{"compound": "Li₃Mn₂(HP₂O₇)(P₂O₇)", "space_group": "P1", "method": "r2SCAN+U", "energy above the convex hull [meV/atom]": 36, "density ρ [g/cc]": 2.87}
{"compound": "CsKTe", "space_group": "P4/nmm", "method": "r2SCAN+rVV10", "energy above the convex hull [meV/atom]": 24, "cohesion energy [eV per atom]": 2.65, "density ρ [g/cc]": 3.59, "formation energy with SOC [eV per atom]": -1.242}
{"compound": "Ga₇S₁₀", "space_group": "R32", "method": "DFT (r2SCAN)", "energy above the convex hull [meV/atom]": 5, "cohesion energy [eV per atom]": 3.71, "density ρ [g/cc]": 3.49}
{"compound": "Pb3TeO6", "space_group": "R-3", "method": "DFT (r2SCAN)", "energy above the convex hull [meV/atom]": 48, "cohesion energy [eV per atom]": 3.99, "density ρ [g/cc]": 8.26, "formation energy with SOC [eV per atom]": -1.114}
{"compound": "Ba₂YF₇", "space_group": "Pnma", "method": "DFT (r2SCAN)", "energy above the convex hull [meV/atom]": 113, "cohesion energy [eV per atom]": 5.66, "density ρ [g/cc]": 4.15}
{"compound": "quadruple perovskite NdCu₃Fe₄O₁₂", "method": "r2SCAN+U", "remark": "4f levels left out", "energy above the convex hull [meV/atom]": 21, "density ρ [g/cc]": 6.14, "net magnetisation without the 4f contribution [μB per formula unit]": 0.00}
{"compound": "oxovanadium(IV) hydroxide", "space_group": "C2/c", "method": "r2SCAN+U+rVV10", "energy above the convex hull [meV/atom]": 0.0, "density ρ [g/cc]": 3.35, "lab value": "density = 3.24 g/cm³ (duttonite)"}
{"compound": "BaCaLaSbO₆", "space_group": "P-1", "method": "DFT (r2SCAN)", "energy above the convex hull [meV/atom]": 75, "cohesion energy [eV per atom]": 5.58, "density ρ [g/cc]": 5.82, "formation energy with SOC [eV per atom]": -2.812}
{"compound": "Na3CoO4", "space_group": "Fmm2", "method": "r2SCAN+U", "energy above the convex hull [meV/atom]": 95, "density ρ [g/cc]": 3.15}
{"compound": "MgMnSe₂", "space_group": "P-4m2", "method": "r2SCAN+rVV10", "energy above the convex hull [meV/atom]": 29, "cohesion energy [eV per atom]": 3.84, "density ρ [g/cc]": 3.89}
{"compound": "PbGeTe2", "space_group": "R-3m", "method": "r2SCAN+rVV10", "energy above the convex hull [meV/atom]": 50, "cohesion energy [eV per atom]": 3.27, "density ρ [g/cc]": 7.38, "formation energy with SOC [eV per atom]": -0.184}
{"compound": "RbNa₂PuBr₆", "space_group": "R3", "method": "r2SCAN+rVV10", "energy above the convex hull [meV/atom]": 47, "cohesion energy [eV per atom]": 3.44, "density ρ [g/cc]": 4.22, "formation energy with SOC [eV per atom]": -1.858}
{"compound": "Ca3Fe2O5Cl2", "space_group": "I4/mmm", "method": "r2SCAN+U+rVV10", "energy above the convex hull [meV/atom]": 16, "density ρ [g/cc]": 3.73}
{"compound": "tetragonal bismuth cobaltate", "method": "r2SCAN+U", "energy above the convex hull [meV/atom]": 42, "density ρ [g/cc]": 7.95, "formation energy with SOC [eV per atom]": -1.179}
{"compound": "CsNiRuBr₆", "space_group": "P312", "method": "r2SCAN+U+rVV10", "energy above the convex hull [meV/atom]": 70, "density ρ [g/cc]": 4.27}
{"compound": "Dy2Mo2O7", "space_group": "I41/a", "method": "r2SCAN+U", "remark": "4f levels left out", "energy above the convex hull [meV/atom]": 0.0, "density ρ [g/cc]": 7.68, "net magnetisation without the 4f contribution [μB per formula unit]": 4}